First-principles data

HSE06 hybrid DFT run on Nb2Ag [P4/nmm] finished: calculated VBM–CBM gap = 0.0 eV
r2SCAN meta-GGA run on Ca2LaPaO6 [R3] finished: hull distance = 77 meV atom⁻¹, crystal binding energy relative to isolated atoms = 6.75 eV atom⁻¹, theoretical density = 5.78 g/cm^3, E_form (SOC) = -3.615 eV atom⁻¹
HSE06 hybrid DFT run on germanium oxide [P4_2/mnm], migration of the Zn interstitial, rutile, +2 charge state finished: [0 0 1] migration barrier = 0.06 eV
r2SCAN with spin–orbit coupling run on TlPt2S3 [P-3m1] (remark: The undoped crystal's own electrons and holes change the coefficient by 10 μV/K or more up to 10¹⁹ per cm³ at 900 K, and the second set's often at heavier doping and lower temperature too. Those values hang on the gap, and on giving electrons and holes the same relaxation time. r2SCAN usually makes a gap too narrow. HSE06 gives these bands a gap of 1.51 eV) finished: σ/τ at zero doping and T = 600 K = 0.00068 ×10¹⁸ per Ω m s, σ/τ at zero doping and T = 900 K = 0.036 ×10¹⁸ per Ω m s
MACE-MPA-0 (machine-learned potential) run on NbIr2Rh [Cmcm] (remark: without LO-TO splitting) finished: ω_max(Γ) = 206 cm^-1
r2SCAN+rVV10 run on HfVSe4 [C2/m] finished: total DOS at the Fermi energy calculated with SOC = 0.25 per eV per atom
Meep, on PBEsol run on La2CdGe3 [Pnma], gap: HSE06, wavelength: 193, period: 100, width: 30, height: 150 finished: wire-grid extinction ratio (ER) at λ = 193 nm = 13.3 dB, WGP transmittance at 193 nm = 29 %
r2SCAN+D3(BJ)-ATM run on C12H4I4Se2S4 [P-1] finished: E_f = 0.2 eV atom⁻¹
r2SCAN meta-GGA run on SrNiPdAs2 [I4/mmm] finished: arsenic 4p occupation number per atom = 3.9, As 4p-band center vs. EF (occupied states) = -3.58 eV
r2SCAN+rVV10 run on C6H10NNaO9S [P-1] finished: average volume of sodium atoms by Bader partitioning = 8.3 Å3, average volume of carbon atoms by Bader partitioning = 9.5 Å3, average volume of oxygen atoms by Bader partitioning = 16.7 Å3, average volume of nitrogen atoms by Bader partitioning = 7.0 Å3, average volume of hydrogen atoms by Bader partitioning = 3.0 Å3, average volume of sulfur atoms by Bader partitioning = 5.0 Å3
r2SCAN+rVV10 run on AgIn2Te4 [I-4] finished: Ag 4d projected DOS at the Fermi level (states/eV per Ag atom) = 0.34, In 5s projected DOS at the Fermi level (states/eV per In atom) = 0.014, In 5p projected DOS at the Fermi level (states/eV per In atom) = 0.082, Te 5s projected DOS at the Fermi level (states/eV per Te atom) = 0.014, Te 5p projected DOS at the Fermi level (states/eV per Te atom) = 0.90
r2SCAN+rVV10 with HSE06 band edges run on tetragonal RuO2 (100)/orthorhombic InS (100) (remark: this method failed a lab check: a barrier's change between two metals on one substrate) finished: n-type barrier height = 0.30 eV, p-type barrier height = 1.58 eV